Calculated properties

r2SCAN+U+rVV10 gives RbPbMn2Cl8 in P-3 a band centre from the valence band top (filled shells, Mn 3d) of -2.70 eV, an electrons per atom (filled shells, Cl 3p) of 5.5 and a band centre from the valence band top (filled shells, Cl 3p) of -2.07 eV.